DFT results

compound	space group	case	theory	remark	result	experimental value
Co1 Si1 Y1	No. 129	-	PBEsol+DMFT	-	γ 4.080 mJ/(mol K²)	-
Ni3 Pt2 Y1	No. 191	-	PBEsol+DMFT	-	γ 30.132 mJ/(mol K²)	-
NiSi2O5	Pbcn	-	PET-OMat, harmonic, on a structure that the potential relaxed and DFT didn't	-	upper-to-lower edge frequency ratio of the lowest phonon band gap (machine-learning potential, 1 if no gap) 1.18; zero-point energy from a machine-learned potential 90.6 meV per atom; MLIP vibrational entropy S_vib at 298 K 123.2 J/(mol K)	-
rock-salt HfC	Fm-3m	-	r2SCAN	-	EPC constant λ 0.19; share of the total EPC constant due to the three lowest-frequency phonon branches 35 %; SC transition temperature (Tc) 0.00 K; T_c (anisotropic) 0.00 K; renormalized Sommerfeld coefficient γ_0(1 + λ_ep) 0.65 mJ/(K² mol of formula units); electronic density of states N(E_F) for both spin directions 0.12 per eV per atom	Sommerfeld coefficient 0.75 mJ/(mol K²) (B1 (NaCl type))
dicesium telluride (Cs2Te)	No. 225	-	r2SCAN+rVV10, quasi-harmonic to first order, at constant pressure, with the electrons' part, if any	-	r2SCAN isobaric heat capacity at room temperature 76.2 J/(mol K)	-
C2 Si1 Ta1	No. 186	-	PBEsol	-	lowest optical phonon frequency at Γ (imaginary shown as negative) 64.18 cm-1; direction-averaged CLTE at room temperature 2.193 10⁻⁶/K; Grüneisen coefficient at a temperature of 300 K 0.582; C_P(T = 300 K) 69.12 J/(mol K); entropy at 298.15 K 68.72 J/(mol K)	-
CaCu2Ge2	P4/nmm	-	r2SCAN	-	ΔE_hull 46 meV per atom; cohesive energy of the solid 3.89 eV per atom; density of states at the Fermi energy 0.35 per eV per atom; Sommerfeld constant without mass enhancement 4.10 mJ/(mol K²); mass density 6.02 g/cm^3	-
glassy S-Ge-Te-P (32 at.% Ge, 18 at.% Te and 12 at.% P, balance S)	-	-	r2SCAN+rVV10	a learned potential made the glass	phonon entropy at room temperature 4.19 k_B per atom; ZPE 36.2 meV per atom	-
Ti6CoBi2	P-62m	-	r2SCAN	-	ΔE_hull 35 meV per atom; cohesive energy of the solid 4.38 eV per atom; density of states at the Fermi energy 0.54 per eV per atom; Sommerfeld constant without mass enhancement 11.43 mJ/(mol K²); mass density 7.69 g/cm^3; formation energy with SOC -0.202 eV per atom	-
As4 Cd1 Mg1 Si2	No. 82	-	r2SCAN+rVV10, harmonic, at constant volume	-	C_v (r2SCAN, harmonic, T = 298 K) 178.4 J/(mol K)	-
glassy Si₀.₂₅₅C₀.₇₄₅:H (6 at.% H, ρ = 2.014 g/cm³)	-	-	r2SCAN+rVV10	a learned potential made the glass	phonon entropy at room temperature 1.155 k_B per atom; ZPE 137 meV per atom	-
B1 Ba2 Pd6 Zn1	No. 166	-	r2SCAN	-	ΔE_hull 44 meV per atom; cohesive energy of the solid 4.18 eV per atom; density of states at the Fermi energy 0.31 per eV per atom; Sommerfeld constant without mass enhancement 7.4 mJ/(mol K²); mass density 8.44 g/cm^3	-
otavite (cadmium(II) carbonate) (CdCO3)	No. 167	under 6 GPa	PBEsol	-	lowest optical phonon frequency at Γ (imaginary shown as negative) 58.17 cm-1; direction-averaged CLTE at room temperature 5.349 10⁻⁶/K; Grüneisen coefficient at a temperature of 300 K 0.778; C_P(T = 300 K) 80.15 J/(mol K); entropy at 298.15 K 94.15 J/(mol K)	CdCO3 (R-3c) at ambient pressure: linear thermal expansion coefficient -2.13 10⁻⁶/K (along a), heat capacity 82 J/(mol K) (298 K), standard entropy 25.2 cal/(mol K) (298 K)
Hf2 Mn3 Ta1	No. 166	-	PBEsol+DMFT	-	γ 48.828 mJ/(mol K²)	-
Pd4Ag2Au3	C2/m	-	r2SCAN	-	ΔE_hull 4 meV per atom; cohesive energy of the solid 3.71 eV per atom; density of states at the Fermi energy 0.41 per eV per atom; Sommerfeld constant without mass enhancement 8.73 mJ/(mol K²); mass density 14.01 g/cm^3; formation energy with SOC -0.113 eV per atom	-
La4ZnGe3	Pmm2	-	r2SCAN	-	ΔE_hull 89 meV per atom; cohesive energy of the solid 4.41 eV per atom; density of states at the Fermi energy 0.47 per eV per atom; Sommerfeld constant without mass enhancement 8.80 mJ/(mol K²); mass density 6.37 g/cm^3	-
C1 Hf1 N1 V1	No. 119	lattice parameters set to TiHfCN values	PBEsol+DMFT	-	γ 6.816 mJ/(mol K²)	-
Hf1 O6 Si2	No. 15	-	r2SCAN	-	heat capacity at 50 K and constant volume 19.8 J/(mol K); heat capacity at 100 K and constant volume 53.1 J/(mol K); heat capacity at 200 K and constant volume 108.0 J/(mol K); heat capacity at 298 K and constant volume 144.0 J/(mol K); heat capacity at 600 K and constant volume 193.5 J/(mol K); heat capacity at 1000 K and constant volume 211.5 J/(mol K)	-
Mo1 Ta4 V1	No. 123	-	r2SCAN	-	ΔE_hull 41 meV per atom; cohesive energy of the solid 7.10 eV per atom; density of states at the Fermi energy 1.02 per eV per atom; Sommerfeld constant without mass enhancement 14.46 mJ/(mol K²); mass density 14.22 g/cm^3; formation energy with SOC -0.083 eV per atom	-
Co1 Mn8	No. 139	-	PBEsol+DMFT	not the ground state	γ 63.639 mJ/(mol K²)	-
Bi1 Ca1 F1 Se2	No. 129	-	r2SCAN+rVV10	-	heat capacity at 50 K and constant volume 47.0 J/(mol K); heat capacity at 100 K and constant volume 86.0 J/(mol K); heat capacity at 200 K and constant volume 111.5 J/(mol K); heat capacity at 298 K and constant volume 118.5 J/(mol K); heat capacity at 600 K and constant volume 123.0 J/(mol K); heat capacity at 1000 K and constant volume 124.0 J/(mol K)	-
211 MAX phase Ta₂AlC	-	-	r2SCAN with the coupling to phonons	-	r2SCAN Sommerfeld coefficient 3.85 mJ/(mol K²)	Sommerfeld coefficient 7.08 mJ/(mol K²) (211 MAX phase, low-temperature heat capacity)
Ga2 Pt2 Sc1 Sr1	No. 164	-	r2SCAN	-	ΔE_hull 0.0 meV per atom; cohesive energy of the solid 4.86 eV per atom; density of states at the Fermi energy 0.55 per eV per atom; Sommerfeld constant without mass enhancement 7.74 mJ/(mol K²); mass density 8.88 g/cm^3; formation energy with SOC -1.039 eV per atom	-
Ge4 Ni5 Sr2	No. 12	-	r2SCAN	-	ΔE_hull 6 meV per atom; cohesive energy of the solid 4.33 eV per atom; density of states at the Fermi energy 0.50 per eV per atom; Sommerfeld constant without mass enhancement 12.9 mJ/(mol K²); mass density 6.51 g/cm^3	-